Computed values

Task: estimate the r²SCAN result for L12 Pt3In in Pm-3m.
Answer: real relative permittivity (n² − k²) at 633 nm 3.1 and imaginary part of the relative permittivity at 633 nm 42

Task: estimate the HSE06 result for RuMn2Ba3O9 in R3m, no. 160.
Answer: computed Eg 1.81 eV

Task: estimate the r2SCAN+rVV10 result for a Pt(100) contact to single-layer HfSe2 (remark: the sheet didn't stay whole).
Answer: unrelaxed work of adhesion 2.15 J m⁻², equilibrium interlayer distance deq 2.34 Å, WF of the contact 5.81 eV and vacuum-level shift ΔE_vac upon sheet adsorption -0.667 eV

Task: estimate the r2SCAN+rVV10 result for a film of P2_1/c MoO2(100) on P-4m2 CdZnTe2(100) [zincblende (110)] (remark: this method failed a lab check: work of separation).
Answer: interfacial work of separation 0.451 J m⁻²

Task: estimate the PBEsol result for Pd3Cu in I4/mmm, no. 139.
Answer: lowest zone-center optical phonon frequency (negative if imaginary) 129.3 cm⁻¹

Q: What does r2SCAN+rVV10 give for K2TiI2Cl4 in I4/mmm?
A: The hull distance is 23 meV atom⁻¹, the atomization energy per atom is 3.48 eV atom⁻¹, the crystal density is 3.17 g/cc and the formation enthalpy with spin-orbit coupling is -1.814 eV atom⁻¹.

Q: What does r²SCAN give for ScPd2Ga on SiGe(110)?
A: The interfacial energy per unit area (γ_int) is 0.49 J m⁻².

Task: estimate the r²SCAN result for Zn2CuZr2 in C2/m, no. 12.
Answer: ρ × λ (worst axis) 22.0 ×10⁻¹⁶ Ω m² and spin polarisation of the current 8 %